P-3m1 Ta2C(0001) on F-43m ThNiSn(110) by r2SCAN+rVV10 with HSE06 band edges (remark: this method failed a lab check: a barrier's change between two metals on one substrate) -> n-type SBH -0.07 eV, p-type SBH 0.30 eV
PuCoAl [Amm2] by r2SCAN -> ⟨q_Bader⟩(Pu) 0.93 e, ⟨q_Bader⟩(Co) -1.83 e, ⟨q_Bader⟩(Al) 0.90 e
In in place of Si at the interface of MoSi2(110) on Si(111), 0.49×10¹⁴ per cm² by r2SCAN (remark: the contact is strongly strained; an idealized interface; this method failed its lab check) -> segregation energy relative to bulk silicon -1.24 eV, impurity segregation energy (interface minus bulk MoSi2) -2.38 eV
TiNi4Ir [C2/m, #12] by r2SCAN -> number of electrons in occupied 3d states per Ti atom 2.9, occupied Ti 3d band center relative to the Fermi level -2.79 eV, number of electrons in occupied 3d states per Ni atom 8.8, occupied Ni 3d band center relative to the Fermi level -2.08 eV, number of electrons in occupied 5d states per Ir atom 8.0, occupied Ir 5d band center relative to the Fermi level -3.83 eV
Ti3TaNb, (110) film, about 10 Å thick (on the ordered crystal's own axes), with Hf for the outermost Nb by BEEF-vdW -> theoretical Eg 0.00 eV
MgAg2SiTe4 [I-42m], -1% biaxial strain in the (100) plane by HSE06 -> theoretical lowest direct bandgap 1.403 eV, total energy per atom referenced to zero strain 0.860 meV atom⁻¹, mean in-plane stress σ∥ (positive = tensile) -0.441 GPa
BiIn2TaO8 [Cmmm, #65], at 300 K by r2SCAN -> a-axis lattice thermal conductivity of a single 100 nm grain 7.6 W m⁻¹ K⁻¹, intragranular κ_lat along the b axis (grain size 100 nm) 5.6 W m⁻¹ K⁻¹, c-axis lattice thermal conductivity of a single 100 nm grain 10 W m⁻¹ K⁻¹
Ca4Rh7Bi6 [Im-3m] by r2SCAN -> formation energy per atom -0.56 eV per atom
Sr2GaGe [Amm2, #38] by PBEsol -> formation energy per atom -0.57 eV per atom
W5Ag [Cmmm], (100) surface, 9.1 Å film by r2SCAN -> E_surf 2.76 J m⁻²
Y2Co3Al9 [Cmcm, #63] by r2SCAN -> degree of current spin polarization (negative when minority-spin dominated) 0.00 %, smallest unscreened plasma frequency for any polarisation direction 1.96 eV, ωp (maximum over directions) 3.28 eV, ρ0λ 22.5 10⁻¹⁶ Ω m², best-axis ρλ product 16.8 10⁻¹⁶ Ω m², product of bulk resistivity and mean free path along the least favourable axis 44.3 10⁻¹⁶ Ω m²
Ca2LaScCu2Se6 [Pm, #6] by SevenNet-l3i5 (machine-learned potential) -> formation energy per atom -1.47 eV per atom
NbNiSi [Pnma] by PBEsol+DMFT -> theoretical Eg 0.00 eV
WPt5 [P-62m], +3% uniaxial strain along [1-100], other dimensions held by LDA -> N(E) within ~0.2 eV of EF 1.123 states/eV per atom
LiBrF4 [C2/c] by r2SCAN -> r2SCAN-calculated gap in the absence of spin-orbit effects 3.56 eV
Mg3Ni6Ga2 [Im-3m, #229] by r2SCAN -> Im ε_inter at ħω = 0.5 eV 64, Im ε_inter at ħω = 0.75 eV 53, Im ε_inter at ħω = 1 eV 43, Im ε_inter at ħω = 1.25 eV 31, Im ε_inter at ħω = 1.5 eV 30, Im ε_inter at ħω = 2 eV 17
BaMnSe2 [P21/c] by r2SCAN+rVV10 -> G-modulus 19.5 GPa, elastic modulus (E) 50.6 GPa, transverse contraction ratio 0.30, theoretical density 5.03 g/cc, bulk modulus B 39.5 GPa, universal anisotropy factor AU 0.35
Mg4TaNb3N8 [R-3m, #166] by r2SCAN -> mean atoms-in-molecules (AIM) basin volume for Mg 4.6 Å3, mean atoms-in-molecules (AIM) basin volume for Ta 10.2 Å3, mean atoms-in-molecules (AIM) basin volume for Nb 10.4 Å3, mean atoms-in-molecules (AIM) basin volume for N 13.4 Å3
Mn3Al4Si2 [C2, #5] by r2SCAN -> bulk modulus B0 91 GPa
La5Rh2O12 [C2/m, #12] by r2SCAN -> mean atomic volume 15.3 Å³ per atom
MgRh2 [Cm] by r2SCAN -> unscreened Drude plasma energy 4.51 eV, minimum Drude plasma frequency over polarization directions 2.95 eV, lowest plasmon energy 22.70 eV, LSPR quality factor −ε′/ε″ (λ = 633 nm) 0.50, solar absorptance at zero transmittance 29 %, visible light transmission (VLT) through a 10 nm film 18 %
KAl(CN2)2 [Pnma, #62] by r2SCAN+rVV10 -> mean atomic volume 15.8 Å³ per atom
CaYCuSe3 [Cmcm, #63] by r2SCAN shifted to the HSE06 gap -> static refractive index n(0) 2.61, ε∞ 6.79, real refractive index (589 nm) 2.84, double refraction at long wavelengths 0.052, optical anisotropy Δn (589 nm) 0.059, direct-transition absorption onset at α = 1 × 10⁴ cm⁻¹ 2.51 eV
WTiSn2Se8 [C2/m, #12] by MACE-MPA-0 (machine-learned potential) -> mean atomic volume 25.9 Å³ per atom